{"compound": "hexagonal ScZrNi₄Ga₂", "space_group": "P-6m2", "method": "HSE06", "cell volume (8 atoms) [Å³]": 114.9, "volume per atom [Å³]": 14.37}
{"compound": "cubic ZnInGe", "space_group": "F-43m", "method": "PBE", "cell volume [Å³]": 281.3, "number of atoms in the cell": 12}
{"compound": "CdIBr", "space_group": "P63mc", "method": "r2SCAN+rVV10", "cell volume (Z = 2) [Å³]": 194.1}
{"compound": "tetragonal SnSi₇", "space_group": "I-42m", "method": "CHGNet 0.3.0 (machine-learned potential)", "cell volume (16 atoms) [Å³]": 355.1}
{"compound": "tetragonal Sr₂TiZrSe₆", "space_group": "P4/mmm", "method": "PBEsol", "cell volume [Å³]": 260.9, "number of formula units Z": 1, "volume per atom [Å³]": 26.09}
{"compound": "rhombohedral TiAl", "space_group": "R-3m", "method": "EAM (force field)", "cell volume (hexagonal axes, 6 atoms) [Å³]": 105.3}
{"compound": "LaY3Ge2Mo2O16", "space_group": "C2", "method": "r2SCAN", "cell volume [Å³]": 592.4, "number of formula units Z": 2, "volume per atom [Å³]": 12.34}
{"compound": "P2O", "space_group": "Pnma", "method": "LDA", "cell volume (12 atoms) [Å³]": 169.3}